According to DFT (r2SCAN), Ba$_3$Mg$_2$Au$_4$ in No. 12 has an interband ε2 (0.5 eV) of 52, an interband ε2 (0.75 eV) of 37, an interband ε2 (1 eV) of 32, an interband ε2 (1.25 eV) of 24, an interband ε2 (1.5 eV) of 21 and an interband ε2 (2 eV) of 12.

According to DFT (r2SCAN), Zn$_5$Ga$_2$Al$_4$ in No. 12 has an interband ε2 (3 eV) of 11 and an interband ε2 (5 eV) of 2.1.

According to DFT (r2SCAN), ScPd3Au2 in Cmmm has an interband ε2 (3 eV) of 18 and an interband ε2 (5 eV) of 6.6.

According to DFT (r2SCAN), Ti$_6$Si$_2$B in No. 189 has an interband ε2 (0.5 eV) of 48, an interband ε2 (0.75 eV) of 27, an interband ε2 (1 eV) of 30, an interband ε2 (1.25 eV) of 38, an interband ε2 (1.5 eV) of 32 and an interband ε2 (2 eV) of 17.

At the DFT (r2SCAN) level, Sr2Pd3GaAl4 in P-4m2 shows an interband ε2 (0.5 eV) of 80, an interband ε2 (0.75 eV) of 46, an interband ε2 (1 eV) of 35, an interband ε2 (1.25 eV) of 30, an interband ε2 (1.5 eV) of 21 and an interband ε2 (2 eV) of 17.

At the DFT (r2SCAN) level, Sc$_5$ZrRu$_4$ in No. 123 shows an interband ε2 (0.5 eV) of 72, an interband ε2 (0.75 eV) of 46, an interband ε2 (1 eV) of 27, an interband ε2 (1.25 eV) of 14, an interband ε2 (1.5 eV) of 12 and an interband ε2 (2 eV) of 13.

According to DFT (r2SCAN), Mg$_2$Rh$_5$GaB$_2$ in No. 127 has an interband ε2 (3 eV) of 10 and an interband ε2 (5 eV) of 7.4.

At the DFT (r2SCAN) level, TiPd$_2$Cu in No. 59 shows an interband ε2 (3 eV) of 22 and an interband ε2 (5 eV) of 7.1.

At the DFT (r2SCAN) level, Hf$_6$Ru$_5$Rh in No. 71 shows an interband ε2 (3 eV) of 15 and an interband ε2 (5 eV) of 13.

At the DFT (r2SCAN) level, MoNiPt in No. 44 shows an interband ε2 (0.5 eV) of 59, an interband ε2 (0.75 eV) of 53, an interband ε2 (1 eV) of 50, an interband ε2 (1.25 eV) of 39, an interband ε2 (1.5 eV) of 39 and an interband ε2 (2 eV) of 36.

According to DFT (r2SCAN), Sr2Mg in P4/mmm has an interband ε2 (0.5 eV) of 58, an interband ε2 (0.75 eV) of 24, an interband ε2 (1 eV) of 21, an interband ε2 (1.25 eV) of 14, an interband ε2 (1.5 eV) of 10 and an interband ε2 (2 eV) of 4.2.

At the r²SCAN+rVV10 level, Ca$_4$InSnP$_2$ in No. 38 shows an interband ε2 (3 eV) of 8.5 and an interband ε2 (5 eV) of 4.1.

According to DFT (r2SCAN), PdAgZn$_{14}$ in No. 123 has an interband ε2 (3 eV) of 11 and an interband ε2 (5 eV) of 3.5.

At the DFT (r2SCAN) level, ZrFeNiAl in No. 216 shows an interband ε2 (3 eV) of 14 and an interband ε2 (5 eV) of 12.

At the DFT (r2SCAN) level, La4RhPtAu2 in P2/m shows an interband ε2 (3 eV) of 9.6 and an interband ε2 (5 eV) of 6.9.

According to DFT (r2SCAN), Zr$_3$Ru$_4$P$_4$ in No. 71 has an interband ε2 (3 eV) of 18 and an interband ε2 (5 eV) of 12.

At the DFT (r2SCAN) level, SrMgPd$_2$Zn$_2$ in No. 164 shows an interband ε2 (0.5 eV) of 58, an interband ε2 (0.75 eV) of 25, an interband ε2 (1 eV) of 30, an interband ε2 (1.25 eV) of 12, an interband ε2 (1.5 eV) of 9.7 and an interband ε2 (2 eV) of 15.

At the DFT (r2SCAN) level, Ta$_3$VGe$_2$C$_2$ in No. 156 shows an interband ε2 (3 eV) of 16 and an interband ε2 (5 eV) of 12.

According to DFT (r2SCAN), La4Rh3Pd in Pmm2 has an interband ε2 (0.5 eV) of 32, an interband ε2 (0.75 eV) of 29, an interband ε2 (1 eV) of 33, an interband ε2 (1.25 eV) of 29, an interband ε2 (1.5 eV) of 25 and an interband ε2 (2 eV) of 25.

At the DFT (r2SCAN) level, RhCu$_4$Zn in No. 12 shows an interband ε2 (0.5 eV) of 34, an interband ε2 (0.75 eV) of 29, an interband ε2 (1 eV) of 33, an interband ε2 (1.25 eV) of 31, an interband ε2 (1.5 eV) of 29 and an interband ε2 (2 eV) of 27.

At the DFT (r2SCAN) level, CaIr$_2$Zn$_5$ in No. 71 shows an interband ε2 (0.5 eV) of 75, an interband ε2 (0.75 eV) of 29, an interband ε2 (1 eV) of 19, an interband ε2 (1.25 eV) of 18, an interband ε2 (1.5 eV) of 19 and an interband ε2 (2 eV) of 19.

According to DFT (r2SCAN), LaMg2Ag4 in I4/mmm has an interband ε2 (3 eV) of 7.0 and an interband ε2 (5 eV) of 5.1.

At the DFT (r2SCAN) level, LaRu3Si2 in P6/mmm shows an interband ε2 (0.5 eV) of 28, an interband ε2 (0.75 eV) of 45, an interband ε2 (1 eV) of 27, an interband ε2 (1.25 eV) of 13, an interband ε2 (1.5 eV) of 14 and an interband ε2 (2 eV) of 19.

At the DFT (r2SCAN) level, HfTi$_2$Ir$_2$In$_3$ in No. 38 shows an interband ε2 (3 eV) of 18 and an interband ε2 (5 eV) of 12.